Computed values

At the r2SCAN+SOC level, holes in PtGe2Te2Se2 [C2/m] (remark: The undoped crystal's own electrons and holes change the coefficient by 10 μV/K or more up to 10¹⁸ per cm³ at 300 K, up to 10¹⁹ at 600 K and up to 10²⁰ at 900 K, and the second set's often at heavier doping and lower temperature too. Those values, of which some even have their sign reversed, hang on the gap, and on giving electrons and holes the same relaxation time. r2SCAN usually makes a gap too narrow. HSE06 gives these bands a gap of 0.40 eV) shows a highest power factor over relaxation time (300 K) of 12 ×10¹⁰ W/(m K² s), a highest power factor over relaxation time (600 K) of 29 ×10¹⁰ W/(m K² s) and a highest power factor over relaxation time (900 K) of 44 ×10¹⁰ W/(m K² s).
At the r2SCAN+SOC level, electrons as charge carriers in Cu₂CdGeSeS₃ [Cm] (remark: The undoped crystal's own electrons and holes change the coefficient by 10 μV/K or more up to 10¹⁸ per cm³ at 900 K, and the second set's often at heavier doping and lower temperature too. Those values hang on the gap, and on giving electrons and holes the same relaxation time. r2SCAN usually makes a gap too narrow. HSE06 gives these bands a gap of 1.40 eV) shows a highest power factor over relaxation time (with a coefficient of at least 100 microvolt per K, 300 K) of 1.3 ×10¹⁰ W/(m K² s), a highest power factor over relaxation time (with a coefficient of at least 100 microvolt per K, 600 K) of 3.7 ×10¹⁰ W/(m K² s) and a highest power factor over relaxation time (with a coefficient of at least 100 microvolt per K, 900 K) of 15 ×10¹⁰ W/(m K² s).
At the r2SCAN+SOC level, holes in CaInBr₃ [Cmcm] shows a highest power factor over relaxation time (300 K) of 5.0 ×10¹⁰ W/(m K² s), a highest power factor over relaxation time (600 K) of 12 ×10¹⁰ W/(m K² s) and a highest power factor over relaxation time (900 K) of 17 ×10¹⁰ W/(m K² s).
At the HSE06+SOC level, holes in Ag₂ZnAlF₇ weberite (remark: The holes are so heavy that they may hop rather than move in bands, which the calculation assumes) shows a highest power factor over relaxation time (300 K) of 3.7 ×10¹⁰ W/(m K² s), a highest power factor over relaxation time (600 K) of 3.2 ×10¹⁰ W/(m K² s) and a highest power factor over relaxation time (900 K) of 2.8 ×10¹⁰ W/(m K² s).